First-principles data

- tetragonal KMgSb (space group P4/nmm, #129): r2SCANh unit cell volume 191.2 Å³, number of atoms in the cell 6